Computed values

Crystal; Space group; Functional; Remark; Result
KSmP2S6; P21; DFT-HSE06; 4f levels left out; theoretical direct band gap 3.61 eV
Pd₆Pt₂Sb; Immm; DFT-r2SCAN; -; "absorption cross section per unit volume of a small sphere in water from 400 to 700 nm 16 μm²/μm³; absorption cross section per unit volume of a small sphere in water from 700 to 1350 nm 3.8 μm²/μm³"